DFT results

We ran rev-vdW-DF2 on YRhAuAg in Pmmm and found that its volume of the conventional unit cell (4 atoms) is 72.25 Å³ and its volume per atom is 18.06 Å³.

We ran r²SCAN on Cd2PCl in R3m and found that its volume of the unit cell (hexagonal axes) is 336.4 Å³ and its number of atoms in the cell is 12.

When CrO$_{2}$V in P2/c, monoclinic is calculated with r2SCAN+U, the unit-cell volume is 190.9 Å³ and the number of formula units Z is 4.

We ran r2SCAN+U+rVV10 on Cu$_{2}$O$_{5}$Si$_{2}$ in C2, monoclinic and found that its unit cell volume (36 atoms) is 501.8 Å³ and its volume per atom is 13.94 Å³.